PBE gives TaRhGe (Pnma) a net magnetization of 0.00 μB per atom.
HSE06 gives BaPtHI (R3m) a net magnetization of 0.00 μB per atom.
r2SCAN+rVV10 predicts that K2PdSb2 (Cmcm) has a net magnetization of 0.00 μB per atom.
r2SCAN predicts that Ag3CuS2 (Pmmn) has a net magnetization of 0.00 μB per atom.
r2SCAN+U gives lithium manganese arsenate (Cmcm) a net magnetization of 0.00 μB per atom.
PBE gives LiCdRe3N6 (R3) a net magnetization of 0.00 μB per atom.
r2SCAN gives Na4C2N4H2(CN2) (C2) a net magnetization of 0.00 μB per atom.
r2SCAN+rVV10 gives PtRhTe2I2 (C2/m) a net magnetization of 0.00 μB per atom.
HSE06 predicts that Li2CuBN2 (P42/mnm) has a net magnetization of 0.00 μB per atom.
PBEsol predicts that ZrCuP (Pnma) has a net magnetization of 0.00 μB per atom.
HSE06 predicts that hexagonal zinc telluride (P63mc) has a net magnetization of 0.00 μB per atom.
r2SCAN gives K6FeCrS6 (Cm) a net magnetization of 0.00 μB per atom.
r2SCAN+rVV10 predicts that YHfSb (P4/nmm) has a net magnetization of 0.00 μB per atom.
r2SCAN predicts that Pt5TlAs (P4/mmm) has a net magnetization of 0.00 μB per atom.
r2SCAN+U gives FeSO5 (P-1) a net magnetization of 0.00 μB per atom.
r2SCAN gives potassium borofluoride (I-42m) a net magnetization of 0.00 μB per atom.